| Crystal | Symmetry | System | Method | Remark | Result | observed |
|---|---|---|---|---|---|---|
| AlRhSe3 (aluminum rhodium selenide) | Pna2_1 | - | HSE06 | - | calculated smallest valence-to-conduction band separation at the same k-point 1.24 eV | - |
| Gd2Sn intermetallic | P6_3/mmc | - | r2SCAN | - | volume per atom 28.3 Å³/atom | - |
| Ca5Sb2Te3Cl10 | R-3m | - | r2SCAN+rVV10 | - | calculated density 3.39 g cm⁻³; energy relative to competing phases 28 meV/atom; atomisation energy per atom 3.98 eV/atom | - |
| RbPt4Si3 (rubidium platinum silicide) | P4/mmm | - | r2SCAN | - | electrical resistivity due to phonon scattering at room temperature in the direction of highest conductivity, calculated with r²SCAN 15.77 micro-ohm cm; r2SCAN electrical resistivity anisotropy ratio (max/min) 2.77; electrical resistivity due to phonon scattering at 77 K, calculated with Ziman's formula and the r2SCAN functional 3.18 micro-ohm cm; r2SCAN phonon-limited TCR at room temperature 0.37 % per K; τ_Drude(300 K) 15.1 fs; Drude plasma frequency calculated with r2SCAN 4.02 eV | - |
| Mg2Be2ZrN4 | R-3m | - | r2SCAN | - | total magnetic moment per atom 0.00 Bohr magnetons per atom | - |
| LiTa2W2B5 (lithium tantalum tungsten boride) | P-1 | - | PBE | - | formation energy from the elements -0.47 eV/atom | - |
| Ti4MoAl3 intermetallic | I4/mmm | - | r2SCAN | - | calculated density 4.80 g cm⁻³; energy relative to competing phases 15 meV/atom; atomisation energy per atom 4.78 eV/atom; total DOS at the Fermi energy 0.72 per eV per atom | - |
| CaAuAs (calcium gold arsenide) | P-62m | - | PET-OMAD, Reuss's bound at 300 K (on a structure that the potential relaxed and DFT didn't) | - | MLIP-predicted bulk modulus (Reuss average) at room temperature 87 GPa | - |
| BiSbSe3 | R3m | sheet, 3 layers | PBE+D3(BJ) | - | cleavage energy E_cl 0.42 J m-2 | - |
| YThW2N6 (yttrium thorium tungsten nitride) | Imm2 | - | r2SCAN | - | total DOS at the Fermi energy 0.15 per eV per atom | - |
| KTlTe3 (potassium thallium telluride) | Imm2 | - | r2SCAN | - | volume per atom 36.1 Å³/atom | - |
| MgZr2ON2 | I4/mmm | - | phonons alone in PBEsol, at 300 K | - | electron mean free path at room temperature 8.8 nm | - |
| K3Sb (potassium antimonide) | P6_3/mmc | - | HSE06@PBE | - | calculated VBM–CBM gap 1.00 eV | band gap 1.1 eV (α) |
| VMoN2 | P-3m1 | - | LDA | doubtful: it includes the strain energy of another functional's geometry | formation energy from the elements -1.17 eV/atom | - |
| wurtzite AlP | P6_3mc | V_P (q = 0), 36-atom simulation cell | HSE06 | doubtful | total magnetic moment per cell 1 μB | - |
| zinc blende SiGe | - | -1% (001) biaxial strain | GFN1-xTB (tight binding) | - | volume per atom 22.9 Å³/atom | - |